Formula & Space group & Method & Result \\
\hline
NiScBC & #129 & GGA-PBEsol & total magnetic moment per formula unit 0.00 μB \\
CdSb$_{2}$S$_{3}$Br$_{2}$ & #11 & r2SCAN+D4 & total spin moment 0.00 μB/formula unit \\
GaGeF$_{7}$ & #14 & r2SCAN+rVV10 & total spin moment 0.00 μB/formula unit \\
Si$_{2}$P$_{2}$S & #136 & r²SCAN & total magnetization 0.00 μB per formula unit \\